formula	space group	system	functional	remark	result
L12 Pt3In	-	-	DFT (r2SCAN)	-	pressure dependence ∂νi/∂P of the highest-frequency vibration 2.3 cm-1/GPa; γi of the highest-frequency mode 2.72; γ_min for phonon modes with ω ≥ 50 cm-1 2.72; B0 219 GPa
Bi3O4Cl	C2/c, No. 15	-	DFT (r2SCAN)	-	frequency ω of the strongest infrared-active mode 497 cm⁻¹; IIR of the strongest band 1318 km/mol; sum of IR intensities 6744 km/mol; highest longitudinal-optic (LO) polar mode frequency 639 cm⁻¹
luzonite-type In0.75Ga0.25As	P-43m, No. 215	Ga-site Mg (Mg_Ga), in the growth that favours it most	r2SCAN+rVV10 with HSE06 band edges	-	formation energy E_f of the defect with charge 0 for a Fermi level at the top of the valence band 0.66 eV; formation energy E_f of the defect with charge -1 for a Fermi level at the top of the valence band 0.69 eV
a-GaSbTeSe (atomic ratio Ga:Sb:Te:Se = 7:20:57.7:15.3)	-	-	a learned potential	-	mass density 5.723 g/cm3; atomic density 29.987 atoms/nm³; MCN 2.889
La2Rh3Al5	Ibam, No. 72	-	DFT (r2SCAN)	-	ΔEf -0.8 eV/atom
Rb2LiYbCl6	Fm-3m, No. 225	-	hybrid DFT (HSE06)	-	computed energy gap 3.5 eV
K3Ce2YO6	C2/m, No. 12	-	r2SCAN+U	-	mean Bader atomic volume of potassium 19.4 Å^3; mean Bader atomic volume of cerium 18.4 Å^3; mean Bader atomic volume of yttrium 13.0 Å^3; mean Bader atomic volume of oxygen 16.7 Å^3
CrVO4-type InPO4	-	vacant In site (Va_In), in the growth that favours it most	r2SCAN with HSE06 band edges	further charges may be stable	formation energy E_f of the defect with charge +1 for a Fermi level at the top of the valence band 6.70 eV; formation energy E_f of the defect with charge -1 for a Fermi level at the top of the valence band 7.16 eV; formation energy E_f of the defect with charge -2 for a Fermi level at the top of the valence band 8.37 eV; formation energy E_f of the defect with charge -3 for a Fermi level at the top of the valence band 11.33 eV
Pd9AuSn2	P-3m1, No. 164	-	AM05	doubtful: it includes the strain energy of another functional's geometry	ΔEf -0.3 eV/atom
pyrochlore Er2Sn2O7	-	-	DFT (r2SCAN)	-	Froehlich coupling parameter of the electron polaron 1.85; polaron binding energy for electrons 110 meV; electron polaron effective mass 0.50 mₑ; Fröhlich α (holes) 4.00; hole-polaron binding energy Eb 246 meV; polaron-renormalized hole effective mass 5.1 mₑ
FePd2	P-3m1	-	DFT (r2SCAN)	-	bulk resistivity times mean free path along the axis where the product is largest 13.5 ×10⁻¹⁶ Ω m²; charge-current spin polarization Pj 21 %
Cu2ZnSnSe3S	P1, No. 1	Zn-site Li (Li_Zn), in the growth that favours it most	r2SCAN with HSE06 band edges	-	formation energy E_f of the defect with charge 0 for a Fermi level at the top of the valence band 0.61 eV; formation energy E_f of the defect with charge -1 for a Fermi level at the top of the valence band 0.65 eV